DFT results

PBEsol predicts that fluorite-type Al2Au (biaxial ε∥ = +1%, (001) plane) has a 300 K lattice-scattering resistivity in the basal plane of 5.870 μΩ cm, a ρc (phonon-limited, 300 K) of 6.043 μΩ cm, an electron-phonon coupling parameter of 0.334 and an electronic mean free path at T = 300 K of 18.41 nm. Experiment gives unstrained Al2Au (Fm-3m) a resistivity of 8 μΩ cm. Experiment gives unstrained Al2Au (face-centred cubic, Fm-3m) a resistivity of 7.9 μΩ cm.
LDA gives TaMo2 [I4/mmm] a N(E) within ~0.2 eV of EF of 0.422 states/eV per atom and an average vF of 8.249 10⁵ m/s.
r2SCAN predicts that CLa5Sn3 [P6_3/mcm] has a formation enthalpy of -0.75 eV atom⁻¹.
r2SCAN gives CsF5RbY [C222_1] a calculated bandgap energy of 7.14 eV.
PET-OMAD-S (machine-learned potential) predicts that Sc6InSnC2 [Fm-3m] has an isotropic shear modulus μ (Hill approximation) of 85.94 GPa, an E_VRH of 201.2 GPa, a maximum phonon frequency at Γ (simulation cell) of 546.2 1/cm, a mixing enthalpy with respect to Pm-3m Sc3InC and Pm-3m Sc3SnC of -14.12 meV/atom, a Poisson's ratio (Voigt–Reuss–Hill average) of 0.170 and an isotropic aggregate VP of 6.688 km s⁻¹.
PBEsol gives C2GeSi [P-4m2] (biaxial ε∥ = +2%, (100) plane) an isotropic shear modulus μ (Hill approximation) of 160.7 GPa, an E_VRH of 370.0 GPa, a strain energy Es of 13.23 meV/atom, an average in-plane stress (tensile positive) of 9.510 GPa and a Poisson's ratio (Voigt–Reuss–Hill average) of 0.151.
PBEsol gives WVN [P4/nmm] a min. optical phonon freq. at Γ (imag. as negative) of 94.57 1/cm.
G0W0@HSE06 gives BrCLaO4 [Amm2] a minimum direct G0W0 band gap (HSE06 starting point) of 5.40 eV and an Eg^dir − Eg (HSE06+G0W0) of 0.09 eV.